r2SCAN meta-GGA run on HfSn2SiO8 [#44] finished: mh* (harmonic average over directions) = 1.562 m_0
r2SCAN meta-GGA run on CsK2SbO4 [#82] (remark: doubtful) finished: mh* (harmonic average over directions) = 3.139 m_0
r2SCAN meta-GGA run on W2InLuO8 [#164] (remark: doubtful) finished: mh* (harmonic average over directions) = 2.015 m_0
DFT (PBEsol) run on Zn3MgSe2STe [#8] finished: mh* (harmonic average over directions) = 0.283 m_0, G_VRH = 23.36 GPa, VRH Young's modulus = 61.73 GPa, Poisson's ratio (Voigt–Reuss–Hill average) = 0.321, longitudinal sound speed in the polycrystalline material = 4.347 km/s